DFT results

[PET-MAD-S 1.6 (machine-learned potential)] La3Y3Bi3Te2Se (space group Cm): unit cell volume = 766.5 Å³, number of atoms in the cell = 24
[PET-MAD-S 1.6 (machine-learned potential)] orthorhombic Hf2TaNbGe2 (space group No. 71): conventional cell volume (12 atoms) = 218.5 Å³